| Formula | Symmetry | Case | Theory | Result |
|---|---|---|---|---|
| CdSb2Sn | I-42d | (100) plane strained biaxially by +1.2% | r2SCAN | lowest optical phonon frequency at Γ (imaginary shown as negative) 35.82 1/cm |
| OSc6 | P-31m | uniaxial strain ε = -4.5% along [0001] | HSE06 | lowest optical phonon frequency at Γ (imaginary shown as negative) 158.4 1/cm |
| AlGa2NSb2 | P3m1 | - | PBEsol | lowest optical phonon frequency at Γ (imaginary shown as negative) 37.58 1/cm |
| Te2V | R3m | - | r2SCAN+D3(BJ) | lowest optical phonon frequency at Γ (imaginary shown as negative) 93.66 1/cm |
| CaCl6GeNa2 | R3 | (0001) plane strained biaxially by -2.25% | PBEsol | lowest optical phonon frequency at Γ (imaginary shown as negative) 74.61 1/cm; direction-averaged optical dielectric constant 3.357; zero-frequency electronic refractive index (directional average) 1.832; signed birefringence (nε − nω) 0.025 |
| SrCa2Ga4 | Immm | +3.6% biaxial strain in the (001) plane, other dimensions held | PBEsol | lowest optical phonon frequency at Γ (imaginary shown as negative) 61.23 1/cm |
| Ge2NiRuSm | I-4m2 | - | PBEsol | lowest optical phonon frequency at Γ (imaginary shown as negative) 115.4 1/cm |
| CNZr4 | Cmmm | (010) plane strained biaxially by +2% | HSE06 | lowest optical phonon frequency at Γ (imaginary shown as negative) 78.49 1/cm |
| Sc2ZnGeO6 | R3 | +5.4% shear strain between [11-20] and [1-100] | PBEsol | lowest optical phonon frequency at Γ (imaginary shown as negative) 104.5 1/cm; direction-averaged optical dielectric constant 4.725; zero-frequency electronic refractive index (directional average) 2.174 |
| Ge3Si5 | R3m | uniaxial ε_[0001] = +1.6%, ε⊥ = 0 | HSE06 | lowest optical phonon frequency at Γ (imaginary shown as negative) 65.70 1/cm |
| CaCu4In | F-43m | +0.75% uniaxial strain along [001] | HSE06 | lowest optical phonon frequency at Γ (imaginary shown as negative) 98.24 1/cm |
| MgSnO3 | P21/m | -1.6% uniaxial strain along [010] | PET-OMat-S (machine-learned potential) | lowest optical phonon frequency at Γ (imaginary shown as negative) 87.42 1/cm |
| Cd2O5Zn3 | Cm | uniaxial ε_[100] = +2.4%, ε⊥ = 0 | PET-MAD-S 1.6 (machine-learned potential) | lowest optical phonon frequency at Γ (imaginary shown as negative) 62.06 1/cm |
| Ga2PdPt3Y2 | P3m1 | - | PET-OMAD-S (machine-learned potential) | lowest optical phonon frequency at Γ (imaginary shown as negative) 63.72 1/cm |
| Li2BaCaAs2 | P-3m1 | - | optB88-vdW | lowest optical phonon frequency at Γ (imaginary shown as negative) 76.66 1/cm |
| YPdIn | P-62m | - | PET-MAD-S 1.6 (machine-learned potential) | lowest optical phonon frequency at Γ (imaginary shown as negative) 79.81 1/cm |
| Mg3MoP4 | Pmn21 | +1% uniaxial strain along [100] | HSE06 | lowest optical phonon frequency at Γ (imaginary shown as negative) 60.05 1/cm |
| CaCu2Pd | R3m | - | PBEsol | lowest optical phonon frequency at Γ (imaginary shown as negative) 85.52 1/cm |
| Cu2NiSiO4 | P2/m | -0.8% uniaxial strain along [001] | r2SCAN | lowest optical phonon frequency at Γ (imaginary shown as negative) 89.07 1/cm |
| anti-ReO3 Cu3N | - | uniaxial strain ε = +1.5% along [111] | MACE-MPA-0 (machine-learned potential) | lowest optical phonon frequency at Γ (imaginary shown as negative) 83.16 1/cm |
| As7GaIn6 | R3m | - | PBEsol | lowest optical phonon frequency at Γ (imaginary shown as negative) 24.80 1/cm; mean phonon thermal conductivity κph at a temperature of 300 K 14.25 W/(m·K); phonon thermal conductivity κph in the plane normal to c at 300 K 14.78 W/(m·K); κph ∥ c at 300 K 13.18 W/(m·K); mean κ_lat of the monoisotopic crystal at T = 300 K 14.28 W/(m·K) |
| AsPRb2Zn2 | P-6m2 | - | PBEsol | lowest optical phonon frequency at Γ (imaginary shown as negative) 45.15 1/cm |
| Ga2RhRu | P4/mmm | - | HSE06 | lowest optical phonon frequency at Γ (imaginary shown as negative) 118.1 1/cm |
| SeTe2 | P63mc | under an applied pressure of 3 GPa | rVV10 | lowest optical phonon frequency at Γ (imaginary shown as negative) 30.28 1/cm |
| Ag2CuTaTe4 | P-42m | - | r2SCAN+D3(BJ)-ATM | lowest optical phonon frequency at Γ (imaginary shown as negative) 38.73 1/cm; direction-averaged optical dielectric constant 7.304; zero-frequency electronic refractive index (directional average) 2.703 |
| MgTiCu4 | F-43m | - | r2SCAN | lowest optical phonon frequency at Γ (imaginary shown as negative) 101.1 1/cm |
| CaAu2O4 | I41/a | - | PBEsol | lowest optical phonon frequency at Γ (imaginary shown as negative) 104.7 1/cm; mean phonon thermal conductivity κph at a temperature of 300 K 10.24 W/(m·K); phonon thermal conductivity κph in the plane normal to c at 300 K 9.808 W/(m·K); κph ∥ c at 300 K 11.09 W/(m·K); mean κ_lat of the monoisotopic crystal at T = 300 K 10.27 W/(m·K) |
| CaO4Sr | C2 | (001) plane strained biaxially by +1.5% | r2SCAN | lowest optical phonon frequency at Γ (imaginary shown as negative) 131.0 1/cm; mean phonon thermal conductivity κph at a temperature of 300 K 5.558 W/(m·K); mean κ_lat of the monoisotopic crystal at T = 300 K 5.579 W/(m·K) |
| Ca5Se6Sr | C2/m | - | r2SCAN | lowest optical phonon frequency at Γ (imaginary shown as negative) 100.7 1/cm; mean phonon thermal conductivity κph at a temperature of 300 K 8.043 W/(m·K); mean κ_lat of the monoisotopic crystal at T = 300 K 8.413 W/(m·K) |
| AsBa2Cu2P | P-6m2 | - | PET-MAD-S 1.6 (machine-learned potential) | lowest optical phonon frequency at Γ (imaginary shown as negative) 72.27 1/cm |
| Mn | R-3m | under an applied pressure of 10 GPa | r2SCAN | lowest optical phonon frequency at Γ (imaginary shown as negative) 122.5 1/cm |
| SSeSnZn | Cm | - | PBEsol | lowest optical phonon frequency at Γ (imaginary shown as negative) 40.18 1/cm; direction-averaged optical dielectric constant 8.578; zero-frequency electronic refractive index (directional average) 2.929 |